According to r²SCAN, zirconium dialuminide [Cmmm, no. 65] has a Drude plasma frequency calculated with r2SCAN of 3.77 eV, a ρ(300 K) for 8 nm × 8 nm wire from r2SCAN of 30.0 uOhm cm, a resistivity due to phonon scattering at 77 K, calculated with Ziman's formula of 1.66 uOhm cm, a Drude relaxation time at 300 K (r2SCAN) of 22.1 fs, a phonon-limited temperature coefficient of resistivity α (r2SCAN, 300 K) of 0.389 % per K and a resistivity anisotropy ρ_max/ρ_min (r2SCAN) of 1.79. At the r²SCAN level, HfTi5N5 [C2/m, no. 12] shows a Drude plasma frequency calculated with r2SCAN of 3.69 eV, a ρ(300 K) for 8 nm × 8 nm wire from r2SCAN of 52.0 uOhm cm, a phonon contribution to the resistivity at 77 K (Ziman formula, r2SCAN meta-GGA) of 2.95 uOhm cm, a Drude relaxation time at 300 K (r2SCAN) of 8.5 fs, a phonon-limited temperature coefficient of resistivity α (300 K) of 0.449 % per K and a resistivity anisotropy ρ_max/ρ_min (r2SCAN) of 1.70.